Calculated properties

BiMg2ZrO6 [R3] by r2SCAN -> net spin moment 0.10 μB/atom
BaCu2(BO3)2 [I-42m, tetragonal] by r2SCAN+U -> largest altermagnetic band splitting 0.05 eV, average altermagnetic (AM) splitting of opposite-spin bands 0.006 eV, energy of the lowest non-altermagnetic order relative to the lowest altermagnetic order 0.0 meV per magnetic atom
C3H5CdNO2S [P212121, orthorhombic] by r2SCAN+rVV10 -> E_hull 152 meV atom⁻¹, E_coh per atom 4.35 eV/atom, calculated density 3.07 g/cm3
BaZnPF [P4/nmm, tetragonal] by r2SCAN -> elastic modulus c11 118 GPa, elastic modulus c12 29.0 GPa, elastic modulus c13 40.5 GPa, elastic modulus c33 88.0 GPa, elastic modulus c44 37.3 GPa, elastic modulus c66 28.4 GPa
Cs2S [P63/mmc] by r2SCAN+rVV10 -> E_hull 34 meV atom⁻¹, E_coh per atom 2.79 eV/atom, calculated density 4.47 g/cm3 [expt.: Cs2S (Pnma): cohesive energy 191 kcal/mol (298 K), density 4.19 g/cm³ (direct density measurement)]
GeAsS [Pnna, orthorhombic], Br_{S} defect by r2SCAN+rVV10 with HSE06 band edges (remark: further charges may be stable) -> no-phonon line energy for hole trapping by the defect in charge state -1 1.62 eV, lattice relaxation energy for hole capture by the -1 charge state 0.35 eV, mean phonon energy ħω for hole capture at q = -1 21 meV, lower-bound Huang-Rhys factor for capture of a hole by the defect with charge -1 17.1, crossing-point barrier for nonradiative multiphonon hole capture by the center in charge state -1 1.15 eV, luminescence peak if a centre of charge -1 captures a hole radiatively 1.27 eV
ScNbRu4 [F-43m], on the lattice of ScNbCo4 by r2SCAN -> softest optical mode frequency at q = 0 (negative if unstable) -96.14 cm⁻¹
Ca4Mg2SSe5 [C2/m] by r2SCAN -> mean nearest-neighbour (NN) distance of magnesium for a coordination number of 6 2.815 Å, mean nearest-neighbour (NN) distance of calcium for a coordination number of 6 2.911 Å
film of AgAlS2(101) [I-42d] on MgV2O6(001) [C2/m] by r2SCAN+rVV10 -> work per unit area to separate the interface into two free surfaces 0.77 J/m^2, smallest cross-interface atomic separation 1.78 Å, dipole-induced potential shift at the interface 1.18 eV
ScRhIn [Cmcm, orthorhombic] by r2SCAN -> V_zz(Sc) -0.87 ×10²¹ V/m², Sc quadrupolar asymmetry parameter η_Q 0.36, size of the Sc NMR quadrupolar coupling C_Q 4.65 MHz, highest-frequency Sc NQR line 0.983 MHz, V_zz(Rh) -0.87 ×10²¹ V/m², Rh quadrupolar asymmetry parameter η_Q 0.74
La3Rh2Pt7 [C2/m] by r2SCAN -> a 9.422 Å, b-axis length 5.440 Å, c lattice constant 9.451 Å
Ca2Ni4RhGe3 [P-4m2] by r2SCAN -> net spin moment 0.06 μB/atom
γ-TeO2 [P212121, orthorhombic], V_{Te} defect, defect formation energy minimized over growth conditions by r2SCAN with HSE06 band edges -> E_form at the VBM (q = +1) 3.69 eV, E_form at the VBM (q = 0) 4.41 eV, E_form at the VBM (q = -1) 6.76 eV, E_form at the VBM (q = -2) 8.10 eV, E_form at the VBM (q = -4) 11.36 eV
V3Cr2 [R-3m, rhombohedral], using the V3Mo2 cell parameters by LAK -> calculated energy band gap 0.00 eV
C20H22N4O6 [P-1, triclinic] by r2SCAN+rVV10 -> E_hull 300 meV atom⁻¹, E_coh per atom 4.82 eV/atom, calculated density 1.48 g/cm3
Sr2ZrNbO6 [P21/c, monoclinic] by r2SCAN -> transport spin polarisation P_t (negative for minority spin) 0.00 %, minimum directional plasma frequency 1.97 eV, largest principal plasma frequency 2.69 eV, resistivity scaling figure of merit ρ_0 × λ 30.7 10⁻¹⁶ Ω m², best-axis resistivity scaling figure of merit ρ_0 × λ 25.0 10⁻¹⁶ Ω m², highest ρλ among the transport axes 43.5 10⁻¹⁶ Ω m²
Ba8IrAg2Au [P2/m] by r2SCAN -> elastic modulus c11 20.0 GPa, elastic modulus c12 9.8 GPa, elastic modulus c13 14.0 GPa, elastic modulus c22 25.9 GPa, elastic modulus c23 14.6 GPa, elastic modulus c33 25.5 GPa
a-Te0.78Ge0.14Se0.08 by r2SCAN+rVV10 (remark: a learned potential made the glass) -> mass density (ρ) 5.39 g/cm3
Ag(001) on Nb-ended Nb2AlC(0001) (211 MAX structure) by r2SCAN+rVV10 -> reversible work per unit area to separate the interface into two free surfaces 3.42 J/m^2, work of adhesion W_ad (at most 2γ_metal) 2.59 J/m^2, contact angle 0 deg, interface distance d_int 2.38 Å
GdPt3Ge [P4mm, tetragonal] by PBEsol+U -> D(E) averaged from about 0.2 eV below to about 0.2 eV above E_F 0.416 states/eV per atom, spin polarization around the Fermi energy 1.39 %, maximum atom-resolved spin moment 6.903 μB
Na3LiMn2O6 [C2/m, monoclinic] by r2SCAN+U -> atomic volume 9.7 Å³ per atom
Rb4(O2)3 [P1] by r2SCAN (remark: without LO-TO splitting) -> top zone-centre optical mode 1085 cm⁻¹
La2SnSe4 [C2/m] by r2SCAN -> mean clamped-ion dielectric constant 8.009, n_∞ (orientational average) 2.830
monoclinic ZrO2, Ge_{Zr}–Ti_{Zr} by PBE0 (remark: the host may rearrange around Ge_Zr–Ti_Zr(+2)) -> binding energy E_b ((Ge_{Zr}–Ti_{Zr})^+2 formed from Ge_{Zr}^+1 + Ti_{Zr}^+1, energy cost of separating the pair) 0.32 eV